monoclinic Cu6Sn5(110)/tetragonal digallium pentatelluride (101) interface | r²SCAN+rVV10 | shortest interatomic distance across the interface 2.46 Å
hexagonal Pt2Ge(10-10)/tetragonal CuPN2(110) interface | r²SCAN+rVV10 | shortest interatomic distance across the interface 1.91 Å | interface dipole potential step ΔV -0.25 eV
cubic potassium zinc fluoride (110)/orthorhombic Sr2In2O5(100) interface | r²SCAN+rVV10 | shortest interatomic distance across the interface 1.89 Å
tetragonal Hf5Te4(110)/rhombohedral KLaO2(10-14) interface | r²SCAN+rVV10 | shortest interatomic distance across the interface 2.08 Å | interface dipole potential step ΔV 3.46 eV